First-principles data

Formula & Symmetry & Method & Remark & Result \\
\hline
W18O49 & P2/m & r2SCAN+U & - & volume of the unit cell 887.8 Å³; number of formula units Z 1; volume per atom 13.25 Å³ \\
rhombohedral Cd$_{2}$Mn$_{3}$SSe$_{4}$ & R3m & MACE-MPA-0 (machine-learned potential) & not the ground state & unit cell volume (hexagonal axes) 815.8 Å³; number of atoms in the cell 30; volume per atom 27.19 Å³ \\
triclinic C$_{30}$H$_{12}$F$_{6}$N$_{2}$O$_{2}$S$_{4}$ & P$\bar{1}$ & r2SCAN+rVV10 & - & volume of the unit cell (56 atoms) 619.4 Å³ \\
BaSiB2O6 & P1 & r2SCAN & - & unit cell volume 109.6 Å³; number of formula units Z 1 \\
tetragonal CsPu$_{2}$Cl$_{8}$ & P4/mmm & r2SCAN+rVV10 & - & cell volume 355.0 Å³; number of atoms in the cell 11 \\
triclinic NaYbP$_{2}$S$_{6}$ & P$\bar{1}$ & r2SCAN & - & cell volume 452.0 Å³; number of atoms in the cell 20 \\
monoclinic Cr$_{2}$O$_{3}$(PO$_{4}$) & P2$_{1}$ & r2SCAN+U & - & unit cell volume (20 atoms) 271.2 Å³ \\
tetragonal La$_{2}$Ir$_{4}$InSi$_{3}$ & P$\bar{4}$m2 & r2SCAN & - & unit cell volume 185.3 Å³; number of formula units Z 1; volume per atom 18.53 Å³ \\
triclinic ReSi$_{18}$N$_{30}$H$_{11}$ & P1 & r2SCAN & - & unit cell volume 611.4 Å³; number of atoms in the cell 60; volume per atom 10.19 Å³ \\
hexagonal Mg$_{3}$N$_{2}$ & P6$_{3}$/mmc & r2SCAN & - & volume of the conventional unit cell (10 atoms) 124.6 Å³; volume per atom 12.46 Å³ \\
monoclinic NaGdP$_{4}$O$_{12}$ & P2$_{1}$/c & r2SCAN & - & volume of the unit cell (72 atoms) 920.9 Å³ \\
orthorhombic SrTeO$_{4}$ & Pbcn & r2SCAN+rVV10 & - & volume of the conventional unit cell (Z = 4) 365.0 Å³; volume per atom 15.21 Å³ \\
orthorhombic CuSi$_{2}$O$_{5}$ & Cmc2$_{1}$ & r2SCAN+rVV10 & - & unit-cell volume (Z = 4) 413.8 Å³; volume per atom 12.93 Å³ \\
hexagonal Pt$_{2}$Si & P6$_{3}$/mmc & PET-OMat-S (machine-learned potential) & - & volume of the conventional unit cell (Z = 2) 91.00 Å³; volume per atom 15.17 Å³ \\
Sc5Hf3N8 & R-3m & r2SCAN & - & unit cell volume (hexagonal axes) 548.6 Å³; number of atoms in the cell 48; volume per atom 11.43 Å³ \\
triclinic Gd$_{4}$NiHf$_{2}$O$_{12}$ & P1 & r2SCAN & - & cell volume (Z = 1) 250.2 Å³ \\